First-principles data

1. radium aluminum sulfide (RaAl4S7) (Pmn2_1, orthorhombic), temperature: 600 K: r²SCAN lattice thermal conductivity along the a axis within a single 100 nm grain 0.61 W m-1 K-1, b-axis lattice thermal conductivity of a single 100 nm grain 0.78 W m-1 K-1, single-grain lattice thermal conductivity κl (c axis, 100 nm grain) 0.99 W m-1 K-1
2. TlPbSbBr6 (P312): GGA-PBEsol cell volume per atom 37.1 Å^3/atom
3. BaAg2Hg2O4 (P4/nbm), electrons: r2SCAN+SOC maximum S²σ/τ at 300 K for abs(S) ≥ 100 μV/K 2.3 ×10¹⁰ W/(m K² s), maximum S²σ/τ at 600 K for abs(S) ≥ 100 μV/K 6.3 ×10¹⁰ W/(m K² s), maximum S²σ/τ at 900 K for abs(S) ≥ 100 μV/K 13 ×10¹⁰ W/(m K² s)
4. strontium manganese oxide (Sr3MnO5) (I4/mmm, tetragonal): r2SCAN+U heat of formation -2.58 eV/atom
5. Hf-Nb-Ir compound HfNbIr2 (P4/mmm, tetragonal): r²SCAN bulk modulus B0 247 GPa
6. ordered Hg0.5Zn0.5BeTe2 (P222_1, orthorhombic), H interstitial defect: the study of a defect (r2SCAN+rVV10, against HSE06's band edges) energy of formation of the defect with the Fermi energy at the gap centre, in the growth limit that favours it 1.85 eV
7. Fr2GeP2 (Ibam): HSE calculated lowest direct bandgap 2.19 eV, bandgap calculated with spin–orbit coupling (SOC) 1.75 eV, calculated direct band gap with SOC 2.18 eV
8. zinc blende BeS (F-43m, cubic): r2SCAN+rVV10 elongation of the Wulff shape 1, Wulff shape flatness 1, Wulff area ratio A_{hkl}/A_total for the dominant form 100 %, area-averaged γ of the equilibrium crystal shape (ECS) 0.871 J/m2, energy of formation for a particle 5 nanometres in size -1.134 eV/atom, sphericity Ψ of the equilibrium particle shape 0.90
9. niobium boride (Nb3B2) (P4/mbm, tetragonal): r²SCAN principal EFG component Vzz at the B site -0.16 ×10²¹ V/m², EFG asymmetry parameter η at the B site 0.98, modulus of the boron nuclear quadrupole coupling e²Qq/h 0.154 MHz, highest ν_NQR(B) 0.088 MHz
10. barium selenide (BaSe3) (P2_12_12, orthorhombic): r2SCAN+rVV10 shear modulus G 19.0 GPa, modulus of elasticity 47.5 GPa, transverse contraction ratio 0.25, crystallographic density Dx 5.16 g/cm3, K 31.2 GPa, universal anisotropy 0.20; vs lab value: BaSe3 (BaS3 type, P-421m): density 5.52 g/cm³ (X-ray powder diffraction)
11. barium zinc fluoride (BaZnF4) (Cmc2_1, orthorhombic), vacancy on the F sublattice, Wyckoff position 4a (0, 0.47, 0.36): DD-RSH-CAM (+1/-1) transition level above the valence band 8.31 eV, (+1/-1) transition level below the conduction band 2.87 eV
12. strontium palladium silicide (SrPdSi3) (I4mm, tetragonal): r²SCAN superconducting energy gap 0.39 meV, relative variation of the superconducting energy gap Δ 48 %, London penetration depth λL 47 nm, SC coherence length (ξ) 270 nm, electronic heat capacity coefficient renormalised by electron-phonon coupling 5.7 mJ/(K² mol of formula units), N(EF) for both spins 0.31 per eV per atom
13. C5H12N2O (P2_1/c, monoclinic): r2SCAN+rVV10 principal EFG component Vzz at the O site -12.3 ×10²¹ V/m², EFG asymmetry parameter η at the O site 0.98, modulus of the oxygen nuclear quadrupole coupling e²Qq/h 7.60 MHz, highest ν_NQR(O) 2.02 MHz
14. calcium indium arsenide (Ca5In2As6) (Pbam, orthorhombic): r2SCAN+rVV10 calculated Eg 0.59 eV
15. alpha-GaO(OH) (Pnma, orthorhombic): r²SCAN average energy of the polar longitudinal-optic modes 83 meV
16. ordered Mg0.5Hg0.5S (R-3m, rhombohedral): LDA (remark: without LO-TO splitting) highest-frequency Γ mode without LO–TO splitting 414 cm⁻¹
17. Y2Rh5AlB2 (P4/mbm): r²SCAN principal EFG component Vzz at the B site -0.27 ×10²¹ V/m², EFG asymmetry parameter η at the B site 0.60, modulus of the boron nuclear quadrupole coupling e²Qq/h 0.268 MHz, highest ν_NQR(B) 0.142 MHz
18. ZnSiAsP (Cc, monoclinic): r2SCAN+rVV10 heat of formation -0.33 eV/atom
19. ordered Mg0.5Cd0.25Zn0.25Se (I-42m, tetragonal), (1 0 2)-oriented surface, Mg2CdZnSe4-terminated, with Mg2CdZnSe4 beneath, from the bulk band edges: r2SCAN+rVV10 surface ionization potential 6.30 eV
20. RbSO4F (P-1, triclinic): r2SCAN shifted to the HSE06 gap n(0) 1.55, high-frequency dielectric constant ε∞ 2.41, n at 589 nm 1.57, optical anisotropy Δn in the long-wavelength limit 0.160, refractive-index anisotropy at 589 nm 0.173, Abbe number 61
21. P3121 GeO2(10-11) on P2/c ScNbO4(010): r2SCAN+rVV10 with HSE06 band edges ΔEv (GeO2 relative to ScNbO4) -0.34 eV, ΔEc (GeO2 relative to ScNbO4) -0.04 eV
22. ordered CdTe0.75Se0.25 (Pmm2, orthorhombic), N-for-Se substitution, growth conditions giving the lowest defect formation energy: r2SCAN+rVV10 with HSE06 band edges defect formation energy at mid-gap 2.79 eV
23. ScSi deposited on Ga2AsP(001): r2SCAN with HSE06 band edges (remark: this method failed a lab check: a barrier's change between two contacts on one III–V crystal; this method failed a lab check: a barrier's change between two nitrides or other such compounds on Si or Ge) n-SBH 0.793 eV, p-SBH 1.01 eV
24. La-Mn-Ni compound LaMn2Ni3 (Cmmm, orthorhombic), (1 1 0)-oriented surface: r²SCAN (remark: on the LaMn side of (110), next to La, Mn and Ni) DFT-r2SCAN reaction barrier for N2 dissociation from the adsorbed molecular precursor 1.28 eV, DFT-r2SCAN transition-state energy for bond cleavage in N2 -0.52 eV, final-state energy for N2 dissociation onto adjacent sites (r2SCAN) -3.29 eV
25. 6H SiC(0001)B grown on orthorhombic Zn2SnO4(101) [spinel (111)]: r2SCAN+rVV10 separation work 2.88 J/m2, minimum atom–atom distance between film and substrate 1.68 angstrom, interface dipole barrier 1.93 eV
26. CuSO4 (Pnma, orthorhombic), temperature: 600 K: r²SCAN Λ_median of heat-carrying phonons 4.2 nm, v_median of heat-carrying phonons 2.7 km/s, median relaxation time of heat-carrying phonons 1.5 ps
27. zirconium silicide (Zr3Si) (Pm-3n, cubic): LDA density of states within about 0.4 eV of the Fermi energy 1.179 states/eV per atom
28. K2RaMnV2O8 (P-3m1): r2SCAN+U shortest V–O bond length 1.68 angstrom, shortest Mn–O bond length 2.17 angstrom, shortest K–O bond length 2.62 angstrom, shortest Ra–O bond length 2.91 angstrom
29. Mo3S5Te (Cm), sheet, 1 layer: rVV10 cleavage energy Ecl 0.45 J/m2
30. YMg2Pd9 (P4/mmm): r²SCAN heat of formation -0.59 eV/atom
31. rubidium ruthenium osmium oxide (RbRuOsO6) (Imma, orthorhombic): r²SCAN Fermi-level DOS including spin-orbit effects 0.25 per eV per atom, cohesive energy per atom with spin-orbit coupling (SOC) 4.83 eV/atom
32. niobium nickel phosphide (NbNiP2) (Pnma, orthorhombic): r²SCAN elastic stiffness C11 286 GPa, elastic stiffness C12 110 GPa, elastic stiffness C13 118 GPa, elastic stiffness C22 371 GPa, elastic stiffness C23 130 GPa, elastic stiffness C33 293 GPa